When v_S in Ba3SnTeS4 (Cmcm, #63) (Wyckoff site 8g, x = 0.23, y = 0.23, z = 0.25) is calculated with r²SCAN+rVV10 with HSE06 band edges (remark: further charges may be stable), the charge-state transition level (+2/0) referenced to the VBM is 0.71 eV and the charge-state transition level (+2/0) under the CBM is 2.05 eV.
When Co2Mn3 (C2/m) is calculated with PBEsol+DMFT (remark: not the ground state), the largest lasting magnetic moment of any d shell in the paramagnetic regime is 0.787 Bohr magnetons, the max. d-shell μ_inst is 2.200 Bohr magnetons and the quasiparticle mass enhancement 1/Z is 1.837.
When the (100) surface of Y2Pt6Al (C2/m) (ending in Y over 2 Pt) is calculated with r2SCAN, the workfunction is 3.99 eV.
We ran r2SCAN on PuTaO6 (C2/m, #12) and found that its Ta–O nearest-neighbor distance is 1.97 Å and its Pu–O nearest-neighbor distance is 1.99 Å.
When MnRhBi3 (Cmmm, #65) is calculated with r²SCAN+rVV10, the Mn 3d partial density of states at the Fermi level per eV per Mn atom is 0.24, the Rh 4d partial density of states at the Fermi level per eV per Rh atom is 0.34, the Bi 6s partial density of states at the Fermi level per eV per Bi atom is 0.027 and the Bi 6p partial density of states at the Fermi level per eV per Bi atom is 0.37.
When v_O in amorphous O0.6667Zr0.1667Si0.1667 is calculated with HSE06 (remark: this method failed its lab check; a learned potential made the glass; the carrier often lies away from the defect), the σ of ε(0/-2) − E_VBM over sites is 0.24 eV.
We ran r2SCAN on ZrZnAl (Imma, #74) and found that its asymptotic Curie temperature is 223 K.
We ran r2SCAN on SrNbRuAs2 (I-4m2, #119) and found that its mean net atomic charge of Sr from Bader analysis is 1.45 e, its mean net atomic charge of Nb from Bader analysis is 1.24 e, its mean net atomic charge of Ru from Bader analysis is -0.48 e and its mean net atomic charge of As from Bader analysis is -1.11 e.
We ran r²SCAN+rVV10 on Cu2ScTe3 (C2/m, #12) and found that its bulk modulus K is 44 GPa.
We ran HSE06 on the S_O–Sr_Hf pair in monoclinic hafnium(IV) oxide (P2_1/c, #14) and found that its charge-state transition level (+2/0) referenced to the VBM is 2.09 eV, its charge-state transition level (+2/0) under the CBM is 3.60 eV, its charge-state transition level (0/-2) referenced to the VBM is 2.61 eV and its charge-state transition level (0/-2) under the CBM is 3.08 eV.
When LaNiCuAl2 (P4/nmm, #129) is calculated with r2SCAN, the La 5d orbital occupancy per atom is 2.3, the La 5d-band center vs. E_F (occupied states) is -2.25 eV, the La 4f orbital occupancy per atom is 0.2, the La 4f-band center vs. E_F (occupied states) is -1.60 eV, the Ni 3d orbital occupancy per atom is 8.9 and the Ni 3d-band center vs. E_F (occupied states) is -1.81 eV.
When tungsten diboride (R-3m, #166) is calculated with optB88-vdW (remark: doubtful: it includes the strain energy of another functional's geometry), the formation energy is -0.31 eV/atom.
We ran r²SCAN with HSE06 band edges on Cu on La's site in La3CuSiS7 (P63) (in the growth that favours it most) and found that its defect formation energy E^f for a mid-gap Fermi level is 1.41 eV.
When CaCo3O(PO4)3 (P21/m) is calculated with r²SCAN+U, the conduction-band effective mass is 21.00 m₀.
When YSc3Pd4 (P4/mmm, #123) is calculated with r2SCAN, the mean Bader atomic volume of yttrium is 14.7 Å3, the mean Bader atomic volume of scandium is 11.2 Å3 and the mean Bader atomic volume of palladium is 25.5 Å3.
We ran r²SCAN+rVV10 on a Li3PO4 (100) [Pnma]/AlN (10-10) [P6_3mc] junction and found that its W_sep is 2.32 J/m², its shortest interatomic distance across the interface is 1.90 Å and its interface dipole potential step ΔV is -2.48 eV.
We ran r2SCAN on SrCa4S5 (C2/m, #12) and found that its electron mass 22° off the ab-plane normal is 0.44 m₀ and its electron effective mass perpendicular to that direction is 0.43 m₀.
When melilite-type Ca2BeSi2O7 is calculated with r2SCAN, the magnetic moment per atom is 0.00 μB/atom.
When YAgGe (P6_3mc, #186) is calculated with MACE-MPA-0 (machine-learned potential), the lowest optical phonon frequency at Γ (imaginary shown as negative) is 89.67 cm^-1.
We ran r2SCAN on Ti8FeSi2 (Immm, #71) and found that its ρλ figure of merit along the worst transport axis is 42.2 ×10⁻¹⁶ Ω m².
We ran r2SCAN on NiPtCuGa (F-43m, #216) and found that its colour parameter L* is 79, its CIELAB a* is -4, its colour coordinate b* is 2 and its chroma (C*_ab) is 5.
In experiments on ZrB2 (P6/mmm), the formation enthalpy is -322.6 kJ/mol (C32, 298 K). We ran r²SCAN+D3 on AlB2-type zirconium boride and found that its formation energy is -1.10 eV/atom.
We ran r²SCAN+U on RaFeO3 (R3m, #160) and found that its Fe 3d orbital occupancy per atom is 5.7, its mean energy of the filled iron 3d states measured from the valence band edge is -5.10 eV, its O 2p orbital occupancy per atom is 5.1 and its mean energy of the filled oxygen 2p states measured from the valence band edge is -1.96 eV.
When Sc4RhPd2In (R-3m, #166) is calculated with r2SCAN, the EFG tensor eigenvalue V_zz for In is -3.36 ×10²¹ V/m², the asymmetry parameter of the electric field gradient at In is 0.00, the absolute value of eQV_zz/h at the indium nucleus is 62.7 MHz and the In NQR frequency ν_NQR (highest line) is 10.5 MHz.